First-principles data

PBE0 predicts that triclinic Er4O24RbTa2TlW4 (space group P-1, #2) has a volume of the conventional unit cell of 731.2 Å³ and a number of formula units Z of 1. PET-OMat-S (machine-learned potential) predicts that tetragonal Al3CuRu2 (space group P4/mmm, #123) has a unit cell volume (Z = 1) of 81.06 Å³ and a volume per atom of 13.51 Å³. rVV10 gives monoclinic AsCl2SbTe2 (space group Cm, #8) a cell volume V (Z = 4) of 715.7 Å³. rVV10+SOC gives BaBePH (space group P3m1) a unit cell volume of 70.37 Å³, a number of atoms in the cell of 4 and a volume per atom of 17.59 Å³. PBEsol predicts that hexagonal Au3Co2Hf3 (space group P-62m, #189) has a volume of the unit cell (8 atoms) of 131.7 Å³. B1WC gives tetragonal strontium trisulfide (space group P-42_1m, #113) a unit cell volume of 171.1 Å³, a number of formula units Z of 2 and a volume per atom of 21.39 Å³. r²SCAN+rVV10 predicts that hexagonal CoRuTa (space group P6_3/mmc, #194) has a cell volume V of 80.92 Å³ and a number of formula units Z of 2. r²SCANh gives triclinic Ag32N16O16S7Se (space group P1, #1) a unit cell volume (72 atoms) of 1093 Å³. r2SCAN predicts that Ca26PoS27 (space group I4/mmm) has a volume of the conventional unit cell of 2526 Å³ and a number of formula units Z of 2. PBEsol gives cubic AlCrFeW (space group F-43m, #216) a cell volume V (Z = 4) of 201.5 Å³ and a volume per atom of 12.59 Å³. MS-B86bl predicts that trigonal Al2BP3 (space group P3m1, #156) has a unit cell volume of 107.0 Å³, a number of formula units Z of 1 and a volume per atom of 17.83 Å³. SevenNet-0 (machine-learned potential) predicts that trigonal CdS2SeZn2 (space group P3m1, #156) has a cell volume V (12 atoms) of 278.0 Å³ and a volume per atom of 23.16 Å³. r2SCAN predicts that monoclinic AgF3RbTl (space group P2_1/m, #11) has a cell volume (12 atoms) of 218.2 Å³. PBEsol gives rutile SnO2 (space group P42/mnm) a conventional cell volume of 73.29 Å³, a number of atoms in the cell of 6 and a volume per atom of 12.21 Å³. r²SCAN+rVV10 gives orthorhombic CaHfO4Rb2 (space group Pbcm, #57) a cell volume V (32 atoms) of 503.4 Å³. r2SCAN gives orthorhombic Ca5Mg (space group Cmmm, #65) a volume of the conventional unit cell (Z = 2) of 466.0 Å³. r²SCAN+D4 gives ZrCl3 (space group Cmcm) a volume of the unit cell (16 atoms) of 395.0 Å³. r²SCAN+rVV10 predicts that monoclinic S7Se2 (space group C2, #5) has a unit cell volume of 1611 Å³ and a number of atoms in the cell of 54. mBEEF gives Ba2RhAuN (space group P4/mmm) a unit-cell volume of 125.9 Å³ and a number of atoms in the cell of 5. mBEEF gives cubic ordered Ta0.5Nb0.5W0.5Mo0.5 (space group F-43m, #216) a volume of the unit cell of 260.1 Å³, a number of atoms in the cell of 16 and a volume per atom of 16.25 Å³. r2SCAN predicts that tetragonal GeRu5Sc2Si2 (space group P4/mbm, #127) has a unit cell volume of 294.8 Å³ and a number of atoms in the cell of 20. r2SCAN gives monoclinic Ag2AuSb4 (space group C2/m, #12) a volume of the conventional unit cell of 350.2 Å³ and a number of atoms in the cell of 14. r²SCAN+rVV10 predicts that tetragonal AgSe3Th4 (space group I4/mmm, #139) has a cell volume (Z = 2) of 428.3 Å³. Stillinger-Weber (force field) predicts that orthorhombic CdSSeZn (space group Pmm2, #25) has a unit cell volume of 95.00 Å³ and a number of formula units Z of 1.